GaTaO₂ (space group No. 25) by DFT-r2SCAN -> volume of the unit cell (Z = 20) 1200 Å³, volume per atom 15.00 Å³
2H-CuFeO₂ by r2SCAN+U -> volume of the unit cell (8 atoms) 91.36 Å³
Au₅Cu₃ (space group No. 107) by HSE03 -> volume of the unit cell (Z = 2) 249.9 Å³
ordered RbI₀.₇₅Cl₀.₂₅ (space group No. 65) by r2SCAN+rVV10 -> volume of the unit cell 723.8 Å³, number of atoms in the cell 16
CuZn₅ (space group No. 155) by HISS -> volume of the unit cell (hexagonal axes, Z = 3) 249.5 Å³, volume per atom 13.86 Å³
LuCuSn (space group No. 186) by MS0 -> volume of the unit cell (Z = 2) 119.0 Å³
Ho₂SnTe (space group No. 141) by DFT-HSE06 -> volume of the unit cell 467.4 Å³, number of atoms in the cell 16
Ta₂Mo₃Ni (space group No. 166) by MACE-MPA-0 (machine-learned potential) -> volume of the unit cell (hexagonal axes) 287.4 Å³, number of atoms in the cell 18
Li₇Ni₃ (space group No. 12) by DFT-r2SCAN -> volume of the unit cell (Z = 2) 257.1 Å³
UGa₂ (space group No. 191) by DFT-r2SCAN -> volume of the unit cell (Z = 1) 63.87 Å³
3C-GaP by r2SCAN+D3(BJ) -> volume of the unit cell (8 atoms) 162.4 Å³, volume per atom 20.30 Å³
Pt₃Ag (space group No. 221) by DFT (LDA) -> volume of the unit cell (Z = 1) 60.16 Å³, volume per atom 15.04 Å³